compound; symmetry; functional; result
Pd2Ag3Au; Cmmm; DFT-r2SCAN; "E_above_hull 5 meV/atom; cohesive energy of the solid 3.47 eV per atom; electronic DOS g(E_F) 0.30 per eV per atom; unenhanced Sommerfeld coefficient γ 4.26 mJ/(mol K²); density 12.35 g/cm^3; ΔH_f (incl. SOC) -0.100 eV per atom"
Zr6FeZn2; P-62m, hexagonal; DFT-r2SCAN; "E_above_hull 52 meV/atom; cohesive energy of the solid 4.76 eV per atom; electronic DOS g(E_F) 1.08 per eV per atom; unenhanced Sommerfeld coefficient γ 22.95 mJ/(mol K²); density 6.86 g/cm^3"
CaPtAl2Si; I4mm, tetragonal; DFT-r2SCAN; "E_above_hull 0.0 meV/atom; cohesive energy of the solid 4.79 eV per atom; electronic DOS g(E_F) 0.26 per eV per atom; unenhanced Sommerfeld coefficient γ 3.05 mJ/(mol K²); density 5.70 g/cm^3; ΔH_f (incl. SOC) -0.865 eV per atom"
LaHfNi4Al2; P-6m2, hexagonal; DFT-r2SCAN; "E_above_hull 49 meV/atom; cohesive energy of the solid 5.04 eV per atom; electronic DOS g(E_F) 0.73 per eV per atom; unenhanced Sommerfeld coefficient γ 13.68 mJ/(mol K²); density 7.77 g/cm^3; ΔH_f (incl. SOC) -0.530 eV per atom"
Pd4B; C2/c; DFT-r2SCAN; "E_above_hull 0.0 meV/atom; cohesive energy of the solid 4.76 eV per atom; electronic DOS g(E_F) 0.28 per eV per atom; unenhanced Sommerfeld coefficient γ 3.30 mJ/(mol K²); density 10.66 g/cm^3"
Ca2Co5Ge4; Fmmm, orthorhombic; DFT-r2SCAN; "E_above_hull 125 meV/atom; cohesive energy of the solid 4.17 eV per atom; electronic DOS g(E_F) 0.33 per eV per atom; unenhanced Sommerfeld coefficient γ 8.7 mJ/(mol K²); density 6.28 g/cm^3"
Ba2Pt6GaP; R-3m, rhombohedral; DFT-r2SCAN; "E_above_hull 19 meV/atom; cohesive energy of the solid 5.30 eV per atom; electronic DOS g(E_F) 0.39 per eV per atom; unenhanced Sommerfeld coefficient γ 9.2 mJ/(mol K²); density 12.17 g/cm^3; ΔH_f (incl. SOC) -0.816 eV per atom"
Y3Pt2Zn9; Immm, orthorhombic; DFT-r2SCAN; "E_above_hull 39 meV/atom; cohesive energy of the solid 3.22 eV per atom; electronic DOS g(E_F) 0.41 per eV per atom; unenhanced Sommerfeld coefficient γ 13.4 mJ/(mol K²); density 8.52 g/cm^3; ΔH_f (incl. SOC) -0.575 eV per atom"
SrFeIrAs2; I-4m2, tetragonal; DFT-r2SCAN; "E_above_hull 108 meV/atom; cohesive energy of the solid 4.49 eV per atom; electronic DOS g(E_F) 0.63 per eV per atom; unenhanced Sommerfeld coefficient γ 7.45 mJ/(mol K²); density 8.10 g/cm^3; ΔH_f (incl. SOC) -0.624 eV per atom"
Y5Sc4Rh4; I4/m, tetragonal; DFT-r2SCAN; "E_above_hull 54 meV/atom; cohesive energy of the solid 5.11 eV per atom; electronic DOS g(E_F) 0.97 per eV per atom; unenhanced Sommerfeld coefficient γ 29.6 mJ/(mol K²); density 5.79 g/cm^3"
Sc8CoCu2; P-1, triclinic; DFT-r2SCAN; "E_above_hull 87 meV/atom; cohesive energy of the solid 4.15 eV per atom; electronic DOS g(E_F) 0.86 per eV per atom; unenhanced Sommerfeld coefficient γ 22.4 mJ/(mol K²); density 4.02 g/cm^3"
Sc4MgRu; P4/mmm, tetragonal; DFT-r2SCAN; "E_above_hull 47 meV/atom; cohesive energy of the solid 4.26 eV per atom; electronic DOS g(E_F) 0.64 per eV per atom; unenhanced Sommerfeld coefficient γ 9.00 mJ/(mol K²); density 3.89 g/cm^3"
La2Ir4GeAs3; P-4m2; DFT-r2SCAN; "E_above_hull 29 meV/atom; cohesive energy of the solid 5.76 eV per atom; electronic DOS g(E_F) 0.52 per eV per atom; unenhanced Sommerfeld coefficient γ 12.3 mJ/(mol K²); density 11.99 g/cm^3; ΔH_f (incl. SOC) -0.861 eV per atom"
Y2ZnSi2; P4/mbm, tetragonal; DFT-r2SCAN; "E_above_hull 69 meV/atom; cohesive energy of the solid 4.54 eV per atom; electronic DOS g(E_F) 0.27 per eV per atom; unenhanced Sommerfeld coefficient γ 3.15 mJ/(mol K²); density 4.90 g/cm^3"
Zr3Fe; C2/m, monoclinic; DFT-r2SCAN; "E_above_hull 77 meV/atom; cohesive energy of the solid 5.43 eV per atom; electronic DOS g(E_F) 0.96 per eV per atom; unenhanced Sommerfeld coefficient γ 9.00 mJ/(mol K²); density 6.77 g/cm^3"
Ag3AuZn; C2/m, monoclinic; DFT-r2SCAN; "E_above_hull 22 meV/atom; cohesive energy of the solid 2.78 eV per atom; electronic DOS g(E_F) 0.25 per eV per atom; unenhanced Sommerfeld coefficient γ 3.00 mJ/(mol K²); density 11.66 g/cm^3; ΔH_f (incl. SOC) -0.080 eV per atom"
Ta5Rh; Cmmm, orthorhombic; DFT-r2SCAN; "E_above_hull 32 meV/atom; cohesive energy of the solid 7.75 eV per atom; electronic DOS g(E_F) 0.65 per eV per atom; unenhanced Sommerfeld coefficient γ 9.12 mJ/(mol K²); density 16.24 g/cm^3; ΔH_f (incl. SOC) -0.219 eV per atom"
Ba2Sr6Ir; Fm-3m; DFT-r2SCAN; "E_above_hull 14 meV/atom; cohesive energy of the solid 2.56 eV per atom; electronic DOS g(E_F) 0.81 per eV per atom; unenhanced Sommerfeld coefficient γ 17.10 mJ/(mol K²); density 3.51 g/cm^3; ΔH_f (incl. SOC) -0.102 eV per atom"
Ca2Au4ZnGe3; P-4m2, tetragonal; DFT-r2SCAN; "E_above_hull 45 meV/atom; cohesive energy of the solid 3.59 eV per atom; electronic DOS g(E_F) 0.39 per eV per atom; unenhanced Sommerfeld coefficient γ 9.1 mJ/(mol K²); density 9.45 g/cm^3; ΔH_f (incl. SOC) -0.512 eV per atom"
Pt5GaSn; P4/mmm, tetragonal; DFT-r2SCAN; "E_above_hull 57 meV/atom; cohesive energy of the solid 5.34 eV per atom; electronic DOS g(E_F) 0.46 per eV per atom; unenhanced Sommerfeld coefficient γ 7.49 mJ/(mol K²); density 16.41 g/cm^3; ΔH_f (incl. SOC) -0.377 eV per atom"
Nb4V2C3As3; C2/c, monoclinic; DFT-r2SCAN; "E_above_hull 40 meV/atom; cohesive energy of the solid 6.23 eV per atom; electronic DOS g(E_F) 0.40 per eV per atom; unenhanced Sommerfeld coefficient γ 11.3 mJ/(mol K²); density 7.50 g/cm^3"
Zr4WZn3; P4/mmm, tetragonal; DFT-r2SCAN; "E_above_hull 61 meV/atom; cohesive energy of the solid 4.60 eV per atom; electronic DOS g(E_F) 0.59 per eV per atom; unenhanced Sommerfeld coefficient γ 11.20 mJ/(mol K²); density 8.31 g/cm^3; ΔH_f (incl. SOC) -0.200 eV per atom"
Y2PdIn; P4/mmm, tetragonal; DFT-r2SCAN; "E_above_hull 40 meV/atom; cohesive energy of the solid 4.44 eV per atom; electronic DOS g(E_F) 0.49 per eV per atom; unenhanced Sommerfeld coefficient γ 4.60 mJ/(mol K²); density 6.89 g/cm^3"
Hf4GaSnC2; P-6m2, hexagonal; DFT-r2SCAN; "E_above_hull 17 meV/atom; cohesive energy of the solid 6.69 eV per atom; electronic DOS g(E_F) 0.26 per eV per atom; unenhanced Sommerfeld coefficient γ 4.88 mJ/(mol K²); density 11.48 g/cm^3; ΔH_f (incl. SOC) -0.846 eV per atom"